First-principles data

Compound	Symmetry	System	Functional	Energy of adsorption of NH$_3$ from the Heyd–Scuseria–Ernzerhof (HSE06) functional [eV]
LiNiNbO$_4$ (110) surface	P4$_1$22	slab: large	the study of adsorption in HSE06 (starting from r²SCAN's structures)	-0.96